First-principles data

Formula, Symmetry, Theory, Result
CsKWS4, No. 62, HSE06+D3, total spin moment 0.00 μB per formula unit
Bi4SnTe7, No. 164, r2SCAN+rVV10, total magnetization 0.00 μB per formula unit